| Compound | Space group | System | Theory | Result |
|---|---|---|---|---|
| BaVHO2 | P4/mmm | - | r²SCAN fit to orders, mean field | mean-field Néel temperature by the fit to orders 611 K |
| PbLa2ReO6 | C2 | treated as non-magnetic | r2SCAN meta-GGA | density 7.52 g/cm³; cohesive energy 6.10 eV/atom |
| Sc3BC | R-3m | - | r2SCAN meta-GGA | density 3.26 g/cm³; cohesive energy 5.77 eV/atom; states at Fermi level 0.56 per eV per atom |
| RbBaIrH6 | P63mc | - | r2SCAN meta-GGA | density 5.38 g/cm³; cohesive energy 3.27 eV/atom |